DFT results

| formula | symmetry | theory | result |
|---|---|---|---|
| Ce2TeF4 | R-3m | r²SCAN+U | electrons per atom (filled shells, Te 5p) 4.6; band centre from the valence band top (filled shells, Te 5p) -1.62 eV; electrons per atom (filled shells, F 2p) 5.5; band centre from the valence band top (filled shells, F 2p) -6.02 eV |
| rubidium copper manganese sulfide (RbCuMnS3) | P21/m | r²SCAN | electrons per atom (filled shells, S 3p) 4.8; band centre from the Fermi level (filled shells, S 3p) -3.55 eV |
| C4H5N3BrCl | P-1 | r²SCAN+rVV10 | electrons per atom (filled shells, Br 4p) 5.0; band centre from the valence band top (filled shells, Br 4p) -2.64 eV; electrons per atom (filled shells, Cl 3p) 5.7; band centre from the valence band top (filled shells, Cl 3p) -0.89 eV |
| V-Pt-In compound V2Pt9In | P4/mmm | r²SCAN | electrons per atom (filled shells, In 5p) 2.1; band centre from the Fermi level (filled shells, In 5p) -4.89 eV |